Computed values

Hf2Zr3TiN6 (C2/m)
functional: DFT (r2SCAN)
unscreened plasma energy of free electrons: 7.03 eV
least unscreened plasma energy over polarisations: 6.89 eV
lowest plasmon: 3.27 eV
width of clear window above plasmon: 0.00 eV
plasmonic quality −ε1/ε2 at 633 nm: 4.3
sunlight absorbed by an opaque piece: 16 %

MgInGaSn (F-43m)
functional: DFT (r2SCAN)
unscreened plasma energy of free electrons: 7.07 eV
lowest plasmon: 12.36 eV
plasmonic quality −ε1/ε2 at 633 nm: 2.5
sunlight absorbed by an opaque piece: 11 %
daylight through a 10 nm film: 11 %
mean interband ε2 from 800 to 2500 nm: 151

ScTaFeRu (P4mm)
functional: DFT (r2SCAN)
unscreened plasma energy of free electrons: 3.41 eV
least unscreened plasma energy over polarisations: 2.84 eV
lowest plasmon: 13.90 eV
sunlight absorbed by an opaque piece: 46 %
daylight through a 10 nm film: 19 %
width of hyperbolic range: 0.00 eV

monoclinic TiIrSe4 (C2/m)
functional: r2SCAN+rVV10
unscreened plasma energy of free electrons: 2.20 eV
least unscreened plasma energy over polarisations: 1.42 eV
lowest plasmon: 21.10 eV
sunlight absorbed by an opaque piece: 59 %
daylight through a 10 nm film: 38 %
width of hyperbolic range: 0.04 eV

tetragonal Ca2Rh3PdAs4 (P-4m2)
functional: DFT (r2SCAN)
unscreened plasma energy of free electrons: 4.18 eV
least unscreened plasma energy over polarisations: 2.94 eV
lowest plasmon: 17.16 eV
plasmonic quality −ε1/ε2 at 633 nm: 0.56
sunlight absorbed by an opaque piece: 41 %
daylight through a 10 nm film: 44 %

monoclinic Au4GaBi5 (C2/m)
functional: r2SCAN+rVV10
unscreened plasma energy of free electrons: 4.97 eV
least unscreened plasma energy over polarisations: 4.31 eV
lowest plasmon: 10.36 eV
plasmonic quality −ε1/ε2 at 633 nm: 0.75
sunlight absorbed by an opaque piece: 27 %
daylight through a 10 nm film: 17 %

monoclinic Li6Ag5Zn (C2/m)
functional: DFT (r2SCAN)
unscreened plasma energy of free electrons: 6.93 eV
least unscreened plasma energy over polarisations: 6.50 eV
lowest plasmon: 7.58 eV
plasmonic quality −ε1/ε2 at 633 nm: 2.8
sunlight absorbed by an opaque piece: 14 %
daylight through a 10 nm film: 38 %

monoclinic Au7Zn3 (C2/m)
functional: DFT (r2SCAN)
unscreened plasma energy of free electrons: 7.76 eV
least unscreened plasma energy over polarisations: 7.10 eV
plasmonic quality −ε1/ε2 at 633 nm: 1.8
sunlight absorbed by an opaque piece: 21 %
daylight through a 10 nm film: 38 %
width of hyperbolic range: 0.00 eV

HgSn2Bi2 (P4/mbm)
functional: r2SCAN+rVV10
unscreened plasma energy of free electrons: 5.75 eV
least unscreened plasma energy over polarisations: 4.85 eV
lowest plasmon: 12.30 eV
plasmonic quality −ε1/ε2 at 633 nm: 0.50
sunlight absorbed by an opaque piece: 26 %
daylight through a 10 nm film: 12 %

Ni4Pd5Ag (P4/mmm)
functional: DFT (r2SCAN)
unscreened plasma energy of free electrons: 6.07 eV
least unscreened plasma energy over polarisations: 5.32 eV
plasmonic quality −ε1/ε2 at 633 nm: 0.77
sunlight absorbed by an opaque piece: 28 %
daylight through a 10 nm film: 25 %
width of hyperbolic range: 0.00 eV

trigonal PdRh2Te6 (P-31m)
functional: r2SCAN+rVV10
unscreened plasma energy of free electrons: 4.78 eV
least unscreened plasma energy over polarisations: 4.02 eV
lowest plasmon: 18.81 eV
plasmonic quality −ε1/ε2 at 633 nm: 0.16
sunlight absorbed by an opaque piece: 39 %
daylight through a 10 nm film: 21 %

monoclinic Pd4Ag2Au3 (C2/m)
functional: DFT (r2SCAN)
unscreened plasma energy of free electrons: 5.68 eV
least unscreened plasma energy over polarisations: 5.32 eV
plasmonic quality −ε1/ε2 at 633 nm: 0.40
sunlight absorbed by an opaque piece: 36 %
daylight through a 10 nm film: 28 %
width of hyperbolic range: 0.00 eV

monoclinic Y6Sb2Te3Se (C2/m)
functional: r2SCAN+rVV10
unscreened plasma energy of free electrons: 3.00 eV
least unscreened plasma energy over polarisations: 2.49 eV
lowest plasmon: 15.70 eV
sunlight absorbed by an opaque piece: 56 %
daylight through a 10 nm film: 61 %
width of hyperbolic range: 0.00 eV

orthorhombic Pd4Au3 (Immm)
functional: DFT (r2SCAN)
unscreened plasma energy of free electrons: 5.60 eV
least unscreened plasma energy over polarisations: 4.91 eV
plasmonic quality −ε1/ε2 at 633 nm: 0.56
sunlight absorbed by an opaque piece: 32 %
daylight through a 10 nm film: 28 %
mean interband ε2 from 800 to 2500 nm: 38

tetragonal Sr2Pt3CuZn4 (P-4m2)
functional: DFT (r2SCAN)
unscreened plasma energy of free electrons: 4.25 eV
least unscreened plasma energy over polarisations: 3.43 eV
lowest plasmon: 10.92 eV
plasmonic quality −ε1/ε2 at 633 nm: 0.58
sunlight absorbed by an opaque piece: 34 %
daylight through a 10 nm film: 32 %

NiNSe (P21/c)
functional: r2SCAN+rVV10
unscreened plasma energy of free electrons: 2.13 eV
least unscreened plasma energy over polarisations: 0.16 eV
lowest plasmon: 3.91 eV
width of clear window above plasmon: 0.00 eV
sunlight absorbed by an opaque piece: 54 %
daylight through a 10 nm film: 44 %

Sc6NiSi2 (P-62m)
functional: DFT (r2SCAN)
unscreened plasma energy of free electrons: 2.35 eV
least unscreened plasma energy over polarisations: 1.30 eV
lowest plasmon: 14.75 eV
sunlight absorbed by an opaque piece: 49 %
daylight through a 10 nm film: 30 %
width of hyperbolic range: 0.00 eV

cubic Cu2PdIn (F-43m)
functional: DFT (r2SCAN)
unscreened plasma energy of free electrons: 8.68 eV
lowest plasmon: 12.53 eV
plasmonic quality −ε1/ε2 at 633 nm: 2.4
sunlight absorbed by an opaque piece: 21 %
daylight through a 10 nm film: 53 %
mean interband ε2 from 800 to 2500 nm: 1.4

hexagonal Tb3CuAl3Ge2 (P-62m)
functional: DFT (r2SCAN)
unscreened plasma energy of free electrons: 3.43 eV
least unscreened plasma energy over polarisations: 2.95 eV
lowest plasmon: 15.16 eV
sunlight absorbed by an opaque piece: 46 %
daylight through a 10 nm film: 20 %
width of hyperbolic range: 0.00 eV

hexagonal CrRh2 (P63/mmc)
functional: DFT (r2SCAN)
unscreened plasma energy of free electrons: 6.01 eV
lowest plasmon: 9.27 eV
plasmonic quality −ε1/ε2 at 633 nm: 0.31
sunlight absorbed by an opaque piece: 28 %
daylight through a 10 nm film: 11 %
mean interband ε2 from 800 to 2500 nm: 62

cubic ScPdPtAl (F-43m)
functional: DFT (r2SCAN)
unscreened plasma energy of free electrons: 5.93 eV
lowest plasmon: 12.90 eV
plasmonic quality −ε1/ε2 at 633 nm: 1.2
sunlight absorbed by an opaque piece: 36 %
daylight through a 10 nm film: 53 %
mean interband ε2 from 800 to 2500 nm: 34

orthorhombic Tc2Ru5Ir (Amm2)
functional: DFT (r2SCAN)
unscreened plasma energy of free electrons: 6.29 eV
least unscreened plasma energy over polarisations: 5.90 eV
lowest plasmon: 10.86 eV
sunlight absorbed by an opaque piece: 30 %
daylight through a 10 nm film: 6 %
width of hyperbolic range: 0.00 eV

rhombohedral Zr2Mn3Ir (R-3m)
functional: DFT (r2SCAN)
unscreened plasma energy of free electrons: 3.57 eV
lowest plasmon: 16.39 eV
sunlight absorbed by an opaque piece: 43 %
daylight through a 10 nm film: 19 %
mean interband ε2 from 800 to 2500 nm: 32

orthorhombic TiTa3W4 (Immm)
functional: DFT (r2SCAN)
unscreened plasma energy of free electrons: 6.13 eV
least unscreened plasma energy over polarisations: 5.07 eV
lowest plasmon: 23.39 eV
sunlight absorbed by an opaque piece: 36 %
daylight through a 10 nm film: 21 %
width of hyperbolic range: 0.00 eV

tetragonal Sr2InGa3Al4 (P-4m2)
functional: DFT (r2SCAN)
unscreened plasma energy of free electrons: 4.24 eV
least unscreened plasma energy over polarisations: 1.67 eV
lowest plasmon: 12.63 eV
sunlight absorbed by an opaque piece: 40 %
daylight through a 10 nm film: 15 %
width of hyperbolic range: 0.16 eV

cubic Mg17In12 (I-43m)
functional: DFT (r2SCAN)
unscreened plasma energy of free electrons: 3.98 eV
lowest plasmon: 11.41 eV
plasmonic quality −ε1/ε2 at 633 nm: 1.5
sunlight absorbed by an opaque piece: 16 %
daylight through a 10 nm film: 14 %
mean interband ε2 from 800 to 2500 nm: 101

trigonal Pt3Cu2Zn (P-3m1)
functional: DFT (r2SCAN)
unscreened plasma energy of free electrons: 5.40 eV
lowest plasmon: 18.65 eV
plasmonic quality −ε1/ε2 at 633 nm: 0.24
sunlight absorbed by an opaque piece: 37 %
daylight through a 10 nm film: 21 %
width of hyperbolic range: 0.00 eV

orthorhombic RhSe (Cmcm)
functional: r2SCAN+rVV10
unscreened plasma energy of free electrons: 3.92 eV
least unscreened plasma energy over polarisations: 3.37 eV
lowest plasmon: 14.82 eV
sunlight absorbed by an opaque piece: 52 %
daylight through a 10 nm film: 36 %
width of hyperbolic range: 0.79 eV

tetragonal CaLaIn2 (P4/mmm)
functional: DFT (r2SCAN)
unscreened plasma energy of free electrons: 4.22 eV
least unscreened plasma energy over polarisations: 4.14 eV
lowest plasmon: 10.26 eV
plasmonic quality −ε1/ε2 at 633 nm: 0.32
sunlight absorbed by an opaque piece: 39 %
daylight through a 10 nm film: 23 %

Ti4ZnSnN2 (P-6m2)
functional: DFT (r2SCAN)
unscreened plasma energy of free electrons: 3.26 eV
least unscreened plasma energy over polarisations: 1.91 eV
lowest plasmon: 15.04 eV
plasmonic quality −ε1/ε2 at 633 nm: 0.01
sunlight absorbed by an opaque piece: 42 %
daylight through a 10 nm film: 25 %

orthorhombic CaNiGa (Pnma)
functional: DFT (r2SCAN)
unscreened plasma energy of free electrons: 3.58 eV
least unscreened plasma energy over polarisations: 3.26 eV
lowest plasmon: 13.03 eV
plasmonic quality −ε1/ε2 at 633 nm: 0.42
sunlight absorbed by an opaque piece: 41 %
daylight through a 10 nm film: 34 %

TiAs (P63/mmc)
functional: DFT (r2SCAN)
unscreened plasma energy of free electrons: 2.62 eV
least unscreened plasma energy over polarisations: 2.09 eV
lowest plasmon: 19.52 eV
sunlight absorbed by an opaque piece: 48 %
daylight through a 10 nm film: 29 %
width of hyperbolic range: 0.00 eV